DFT results

monoclinic NaErO2 (No. 15), Na_Er, Wyck. 4e, frac. coords [0, 0.31, 0.25] by r2SCAN with HSE06 band edges (remark: further charges may be stable) -> non-4f unpaired-electron count for net charge -1 1, non-4f unpaired-electron count for net charge -2 0.00
trigonal CsK2Ho(PO4)2 (No. 164), Mg_Ho by r2SCAN with HSE06 band edges (remark: further charges may be stable) -> non-4f unpaired-electron count for net charge 0 1, non-4f unpaired-electron count for net charge -1 0.00
SrGa2Si2O8 (P21/c), Er on Sr's site by r2SCAN with HSE06 band edges -> non-4f unpaired-electron count for net charge +1 0.00, non-4f unpaired-electron count for net charge 0 1, non-4f unpaired-electron count for net charge -1 0.00
orthorhombic RbSmMo2O8 (No. 60), Zr_Sm by r2SCAN with HSE06 band edges (remark: further charges may be stable) -> non-4f unpaired-electron count for net charge +1 0.00, non-4f unpaired-electron count for net charge 0 1
rhombohedral HfS2 (No. 166), Gd_Hf by r2SCAN+rVV10 with HSE06 band edges -> non-4f unpaired-electron count for net charge +2 1, non-4f unpaired-electron count for net charge +1 0.00, non-4f unpaired-electron count for net charge -1 0.00
cubic AlN (No. 225), Tm_Al by r2SCAN with HSE06 band edges -> non-4f unpaired-electron count for net charge 0 0.00, non-4f unpaired-electron count for net charge -1 1
BeAl2SiN4 (I-42m), Tm on Al's site by r2SCAN with HSE06 band edges -> non-4f unpaired-electron count for net charge +1 1, non-4f unpaired-electron count for net charge 0 0.00
BaAgSF (P4/nmm), Pm on Ag's site by r2SCAN with HSE06 band edges -> non-4f unpaired-electron count for net charge +2 0.00, non-4f unpaired-electron count for net charge +1 1, non-4f unpaired-electron count for net charge 0 0.00
geikielite (MgTiO3), Pm_Mg by r2SCAN with HSE06 band edges (remark: further charges may be stable) -> non-4f unpaired-electron count for net charge +1 0.00, non-4f unpaired-electron count for net charge 0 1
Cs3Pr2PmS6 (C2/m), Zr on Pr's site by r2SCAN+rVV10 with HSE06 band edges (remark: further charges may be stable) -> non-4f unpaired-electron count for net charge +1 0.00, non-4f unpaired-electron count for net charge 0 1